Computed values

Calculations on YZrN2 (space group R-3m) with r²SCAN yield a mean on site force constant (Y) of 219 N/m, a mean on site force constant (Zr) of 215 N/m and a mean on site force constant (N) of 169 N/m.

Calculations on CaGa4O7(20-1) deposited on Bi2Te3(0001) with r2SCAN+rVV10 yield a work of separation of 0.08 J/m², a shortest distance across of 2.72 Å and an interface dipole of 0.92 eV.

Calculations on Rh3Pr2Si (space group R-3m, no. 166) with r²SCAN yield an interband ε2 (0.5 eV) of 34, an interband ε2 (0.75 eV) of 48, an interband ε2 (1 eV) of 33, an interband ε2 (1.25 eV) of 32, an interband ε2 (1.5 eV) of 31 and an interband ε2 (2 eV) of 25.

Calculations on ZrPbS3 (space group Pnma, no. 62) with r²SCAN yield a formation energy of -1.36 eV per atom.

Calculations on Sc3N2 (space group C2/m) with r²SCAN yield a density of 3.87 g/cm³, a cohesive energy of 6.06 eV/atom and a states at Fermi level of 0.344 per eV per atom.

Calculations on Ti2Y2O5Se2 (space group I4/mmm, no. 139) with r²SCAN yield a formation energy of -3.11 eV per atom.

With r2SCAN+U, we obtain for double perovskite FeMn2SbO6 a volume of 10.8 Å³ per atom.

With r²SCAN, we obtain for GaIr3La2Si4 (space group P-4m2, no. 115) a shear modulus of 41.2 GPa, a Young's modulus of 113 GPa, a Poisson ratio of 0.38, a density of 9.57 g/cm³, a hydrostatic bulk modulus of 151 GPa and a universal anisotropy index of 0.79.

Calculations on a tellurium monovacancy in SrPTe3 (space group P21/c, no. 14) (at (0.12, 0.19, 0.95), Wyckoff 4e, for the growth condition that minimizes the defect's E_f) with r2SCAN+rVV10 with HSE06 band edges (remark: further charges may be stable) yield a formation energy with Fermi level at valence band top (charge 0) of 0.63 eV.

With r²SCAN, we obtain for TaSc3O7 (space group C2221, no. 20) (remark: has imaginary modes) an electronic permittivity of 4.69, a refractive index of 2.17, a birefringence of 0.074, a reflectance below the gap of 0.136, an electronic polarisability of 16.9 Å³ per formula unit and a highest polar longitudinal frequency of 950 cm-1.

Calculations on the Mössbauer hyperfine parameters of 119Sn in Sn3Y2Pb3S12 (space group Pmc21, no. 26) with r²SCAN yield a mean isomer shift against CaSnO3 or SnO2 of 1.18 mm/s.

With r2SCAN+D3(BJ), we obtain for ZrHfAl4N4 (space group P2/m, no. 10) a density of 6.337 g/cm³, a mean distance to the nearest neighbour of 2.028 Å, a lattice constant a of 5.140 Å, a lattice constant b of 2.969 Å, a lattice constant c of 7.641 Å and a β of the conventional cell of 103.0 °.

With r2SCAN+U, we obtain for PuMn2CaO6 (space group Cm, no. 8) a field gradient Vzz (Ca) of -2.72 ×10²¹ V/m², a field gradient's asymmetry (Ca) of 0.45, a quadrupole coupling size (Ca) of 2.69 MHz, a highest NQR line (Ca) of 0.563 MHz, a field gradient Vzz (Mn) of -0.61 ×10²¹ V/m² and a field gradient's asymmetry (Mn) of 0.56.

With r²SCAN, we obtain for La2Mg3Ni2Al (space group Cm) an absorption of a small sphere in water (400 to 700 nm) of 16 μm²/μm³ and an absorption of a small sphere in water (700 to 1350 nm) of 5.1 μm²/μm³.

Calculations on Os3Gd2B5 (space group C2, no. 5) with r²SCAN yield an elongation of the equilibrium shape of 1.06, a flatness of the equilibrium shape of 1.11, a share of the equilibrium shape on its main form of face of 22 %, a mean surface energy of the equilibrium shape of 2.08 J/m², a formation energy of a 5 nm particle of -0.320 eV per atom and a sphericity of the equilibrium shape of 0.95.

With r²SCAN, we obtain for ZrHf (space group Pmma, no. 51) a volume of 22.9 Å³ per atom.

Calculations on LaTiSi3 (space group P63/mmc) with r²SCAN yield a volume of 19.3 Å³ per atom.

Calculations on Zn5Rh6Mn (space group Cmmm, no. 65) with r²SCAN yield a mean Bader basin volume (Mn) of 9.9 Å³, a mean Bader basin volume (Rh) of 16.3 Å³ and a mean Bader basin volume (Zn) of 10.5 Å³.

With r²SCAN, we obtain for CuZn5 (space group P-62m) an electrons per atom (filled shells, Cu 3d) of 9.8, a band centre from the Fermi level (filled shells, Cu 3d) of -3.57 eV, an electrons per atom (filled shells, Zn 3d) of 10 and a band centre from the Fermi level (filled shells, Zn 3d) of -8.05 eV.

With r²SCAN, we obtain for Ga3Ni4La2Ge (space group P-4m2, no. 115) a states at the Fermi level of 0.66 per eV per atom.

Calculations on Sc8C3O4N (space group R-3m, no. 166) with r²SCAN (remark: metallic, and in good metals electrons carry most of the heat) yield a bulk over shear modulus of 1.34, a longitudinal sound speed of 9.29 km/s, a transverse sound speed of 5.68 km/s, a mean sound speed of 6.27 km/s, a Debye temperature of 822 K and a minimum lattice thermal conductivity of 2.2 W/(m K).

With r2SCAN with HSE06 band edges, we obtain for a bismuth monovacancy in ScBiO3 (space group R3c, no. 161) (under the most favorable growth conditions for the defect) a formation energy with Fermi level at valence band top (charge +1) of 4.06 eV and a formation energy with Fermi level at valence band top (charge -3) of 7.01 eV.

With MACE-MPA-0 (machine-learned potential), we obtain for TaZnF6 (space group P312, no. 149) a lowest optical phonon at the zone centre (negative if imaginary) of 90.57 cm⁻¹.

Calculations on AlAg2Y3 (space group P4/mmm, no. 123) with rev-vdW-DF2 yield a density of states within about 0.2 eV of the Fermi level of 0.650 states/eV per atom.

Calculations on CdZn3Se4 (space group P-4m2) (+1.5% biaxial strain in the (110) plane) with HSE06 yield a lowest optical phonon at the zone centre (negative if imaginary) of 47.13 cm⁻¹.

With r²SCAN, we obtain for HfTi4Ru (space group C2/m) a resistivity times mean free path along worst axis of 24.7 ×10⁻¹⁶ Ω m².

With PBEsol+SOC, we obtain for CoCuO4 (space group I41md) a magnetic moment of 0.31 μB per atom.

With r2SCAN+rVV10 shifted to the HSE06 gap, we obtain for K4Nd3TbSe8 (space group R-3m) a refractive index at long wavelengths of 2.30, an electronic permittivity of 5.28, a refractive index at 589 nm of 2.46, a birefringence at long wavelengths of 0.138, a birefringence at 589 nm of 0.195 and an onset of direct absorption at 1 per μm of 3.22 eV.

With r²SCAN, we obtain for a randomly substituted solid solution of InTa0.5Nb0.5O4 (space group P2/c, no. 13) a volume of 12.1 Å³ per atom.

Calculations on AlInN2 (space group P3m1, no. 156) with PBEsol yield a calculated band gap of 0.93 eV. Measurements on Al0.5In0.5N (alloy, wurtzite, P63mc) find an optical gap of 2.56 eV (film, sputtered on sapphire, degenerate n-type 10^20-10^21 cm-3, Burstein-Moss shifted).

With rev-vdW-DF2, we obtain for In2Ta2O2BrCl7 (space group P1, no. 1) a hole mass (harmonic mean over directions) of 0.614 m_e.

With r²SCAN, we obtain for the Mössbauer hyperfine parameters of 197Au in AuMn2S4 (space group Fd-3m, no. 227) a quadrupole splitting (Au) of 0.00 mm/s.